Computed values

| crystal | space group | theory | remark | formation energy [eV/atom] | observed |
|---|---|---|---|---|---|
| PtPd12La4 | Im-3m | r²SCAN | - | -0.8 | - |
| RuFeCa3S8 | R3m | PBEsol | - | -0.9 | - |
| AcTiO3Cl | C2/m | r²SCAN | - | -3.4 | - |
| NaLaPd2In4 | Amm2 | r²SCAN | - | -0.6 | - |
| γ(H)-MoBi2O6 | - | HSEsol | - | -1.6 | - |
| PaSrRb2S4 | P2/m | r²SCAN+rVV10 | - | -1.9 | - |
| Fe13Pr6Ge | I4/mcm | r²SCAN | - | -0.1 | - |
| RbC2N7O6 | P-1 | r²SCAN | - | -0.1 | - |
| CuCdO2 | I-42d | MACE-MPA-0 (machine-learned potential) | - | -0.8 | - |
| PtRhW2 | Pmm2 | r²SCAN | - | -0.2 | - |
| SrBa2As2 | P2_1/c | r²SCAN+rVV10 | - | -1.3 | - |
| CrFeO2Cl2 | Pmm2 | r²SCAN+U+rVV10 | - | -1.7 | - |
| Al2Pd4Sr3 | C2/m | r²SCAN | - | -0.7 | - |
| CuYOSe | P4/nmm | HSE06 | - | -2.2 | - |
| Ti3GeC2 | P6_3/mmc | rVV10 | - | -0.8 | - |
| C18H10Cl2Sb2 | P2_1/c | r²SCAN+D3(BJ) | - | 0.1 | - |
| Bi2Ba2O2S3 | C2/m | r²SCAN+rVV10 | - | -1.8 | - |
| RhSi | P2_1/c | optB86b-vdW | - | -0.8 | RhSi (P213): formation enthalpy -122.17 kJ/mol |
| Ni2Ca3O7 | Cmc2_1 | r²SCAN+U | - | -2.0 | - |
| Lu9Zr10N20 | R-3m | r²SCAN | - | -1.9 | - |
| Ag3PtK2 | R-3m | r²SCAN | - | -0.1 | - |
| NiRbAsBr6 | P312 | r²SCAN+U+rVV10 | - | -0.8 | - |
| BaRhSi3 | I4mm | r²SCAN | - | -0.5 | - |
| empressite (AgTe) | - | revPBE | it relaxed far from the starting structure | -0.1 | - |